BiCuS2(001)/YCuS2(100) interface
functional: r2SCAN+rVV10 with HSE06 band edges
conduction offset (film less substrate): -1.24 eV

cubic C(110)/BeSe(110) interface
functional: r2SCAN+rVV10 with HSE06 band edges
conduction offset (film less substrate): 2.13 eV